ordered Sn0.5Ge0.5 (space group Imm2) / CHGNet 0.3.0 (machine-learned potential) (remark: doubtful: it relaxed to a cell whose proportions differ from the given one's by over 8%) / cell volume V 471.0 Å³ / number of atoms in the cell 16
PtSn2Ti6 (space group P-62m) / PET-OMat-S (machine-learned potential) / volume of the unit cell 164.8 Å³ / number of formula units Z 1
In4PAs3 (space group I-42m) / GFN1-xTB (tight binding) / volume of the unit cell 442.5 Å³ / number of formula units Z 2
MoSi6W2 (space group C222) / DFT-PBEsol / unit cell volume (Z = 2) 239.9 Å³